Simulation summary

Sr2YTaO6 (P21/c); ensemble Monte Carlo (on r²SCAN's valleys corrected by HSE06); maximum drift velocity of electrons 1.01 10⁷ cm/s; field at which electrons reach 90% of their maximum velocity 880 kV/cm; electron mobility along the field by Monte Carlo 40 cm²/(V s); mean energy of electrons at 300 kV/cm 0.063 eV; mean velocity of electrons over their first 50 nm at 300 kV/cm 0.632 10⁷ cm/s; drift velocity of electrons at 300 kV/cm 0.64 10⁷ cm/s